Simulation summary

formula	symmetry	theory	result
ordered Sr2ZnSb0.5P1.5	#8	DFT-PBEsol	unit cell volume 520.3 Å³; number of atoms in the cell 20
PbSe2 (lead diselenide)	#140	optB88-vdW	unit cell volume (Z = 4) 344.9 Å³
TiNiSi	C2/m	HSE03	unit cell volume (12 atoms) 156.9 Å³
Ta2O5	Pbam	DFT (LDA)	volume of the conventional unit cell (14 atoms) 227.7 Å³
Ag5Cu	#47	r2SCAN+D4+SOC	conventional cell volume (6 atoms) 96.66 Å³
Ga2AlN3	I-4m2	DFT (LDA)	cell volume 133.2 Å³; number of formula units Z 2; volume per atom 11.10 Å³
STeZn2	#33	r2SCAN+rVV10	conventional cell volume 374.2 Å³; number of formula units Z 4
Ag2NiO7P2	#15	PBE+U	cell volume V 693.1 Å³; number of formula units Z 4; volume per atom 14.44 Å³